Calculated properties

Compound & Symmetry & System & Method & Remark & Result \\
\hline
Cd8Te7Se & F-43m & electrons & r2SCAN + spin-orbit coupling & - & thermopower S with 1e+18 carriers/cm³ at 600 K -291 uV/K; thermopower S with 1e+19 carriers/cm³ at 600 K -125 uV/K \\
ZnTa$_{2}$N$_{4}$ & Fd-3m & n-type conduction & r2SCAN + spin-orbit coupling & The undoped crystal's own electrons and holes change the coefficient by 10 μV/K or more up to 10¹⁸ per cm³ at 600 K and up to 10¹⁹ at 900 K, and the second set's often at heavier doping and lower temperature too. Those values hang on the gap, and on giving electrons and holes the same relaxation time. r2SCAN usually makes a gap too narrow. HSE06 gives these bands a gap of 1.10 eV & thermopower S with 1e+18 carriers/cm³ at 600 K -445 uV/K; thermopower S with 1e+19 carriers/cm³ at 600 K -269 uV/K; thermopower S with 1e+20 carriers/cm³ at 600 K -109 uV/K \\